Computed values

Y6Al2SiS14 (space group P3) by r2SCAN+SOC → r²SCAN bandgap including SOC 2.81 eV
Ba6Bi3Sb (space group P21/c) by r2SCAN+SOC → r²SCAN bandgap including SOC 0.65 eV
bismuth pyrotitanate (Bi2Ti2O7) (space group C2/m) by r2SCAN+SOC → r²SCAN bandgap including SOC 2.79 eV; vs observed: Bi2Ti2O7 (pyrochlore, Fd-3m): band gap 2.8 eV (approximate)
Bi2CuScS5 (space group Cmc2_1) by r2SCAN+SOC → r²SCAN bandgap including SOC 0.75 eV
C13H9ClN2O2 (space group P2_1) by r2SCAN+SOC → r²SCAN bandgap including SOC 2.10 eV
Ba2NbN3 (space group Cmce) by r2SCAN+SOC → r²SCAN bandgap including SOC 2.29 eV
Ba3Al(BO3)3 (space group R-3) by r2SCAN+SOC → r²SCAN bandgap including SOC 5.25 eV
Rb3Na(SeO3)2 (space group P-3m1) by r2SCAN+SOC → r²SCAN bandgap including SOC 4.56 eV
YSbS3 (space group P2_1/m) by r2SCAN+SOC → r²SCAN bandgap including SOC 0.99 eV
LiSnSbS4 (space group Imma) by r2SCAN+SOC → r²SCAN bandgap including SOC 0.13 eV
RbKAgCl3 (space group P2_1/m) by r2SCAN+SOC → r²SCAN bandgap including SOC 3.09 eV
CoGaO3 (space group R-3) by r2SCAN+SOC → r²SCAN bandgap including SOC 1.94 eV
Ga2MoO4(SeO3)2 (space group Pnma) by r2SCAN+SOC → r²SCAN bandgap including SOC 3.93 eV
Mg2HfO4 (space group C2/m) by r2SCAN+SOC → r²SCAN bandgap including SOC 4.42 eV
(H3O)2SO4·6H2O (space group Cc) by r2SCAN+SOC → r²SCAN bandgap including SOC 5.95 eV
ReP4 (space group Pbca) by r2SCAN+SOC → r²SCAN bandgap including SOC 0.90 eV
NH4PO2F2 (space group Pnma) by r2SCAN+SOC → r²SCAN bandgap including SOC 6.18 eV
TlAcI (space group P-3m1) by r2SCAN+SOC → r²SCAN bandgap including SOC 0.36 eV
Rb5SrNbP4 (space group Cc) by r2SCAN+SOC → r²SCAN bandgap including SOC 1.26 eV
Ca3C3Se (space group P3m1) by r2SCAN+SOC → r²SCAN bandgap including SOC 1.63 eV
Au2(Se6)(AsF6)2 (space group P-1) by r2SCAN+SOC → r²SCAN bandgap including SOC 1.37 eV
zirconium(IV) oxide (ZrO2) (space group C2/m) by r2SCAN+SOC → r²SCAN bandgap including SOC 4.59 eV; vs observed: ZrO2 (phase not stated): band gap 5.8 eV (indirect)
GeN4H10F6 (space group P21/c) by r2SCAN+SOC → r²SCAN bandgap including SOC 5.75 eV
NaLi2SbCl6 (space group R3) by r2SCAN+SOC → r²SCAN bandgap including SOC 3.66 eV
C9H14AgN3O5 (space group P-1) by r2SCAN+SOC → r²SCAN bandgap including SOC 1.25 eV
LaSb5O12 (space group R-3m) by r2SCAN+SOC → r²SCAN bandgap including SOC 3.90 eV
KSbTeSe (space group P3m1) by r2SCAN+SOC → r²SCAN bandgap including SOC 0.85 eV
WO(P2O7) (space group Pnma) by r2SCAN+SOC → r²SCAN bandgap including SOC 2.52 eV
BiSnF5 (space group Cm) by r2SCAN+SOC → r²SCAN bandgap including SOC 2.82 eV
Pd2S3 (space group Cmcm) by r2SCAN+SOC → r²SCAN bandgap including SOC 0.34 eV
Na8TiAs4 (space group Fd-3m) by r2SCAN+SOC → r²SCAN bandgap including SOC 1.54 eV
MgZn3Se4 (space group I-42m) by r2SCAN+SOC → r²SCAN bandgap including SOC 2.06 eV